- PbMgCd4O2(OH)6F4 (space group Pm): derived from G0W0@HSE06 widening of HSE06's gap by G0W0 1.22 eV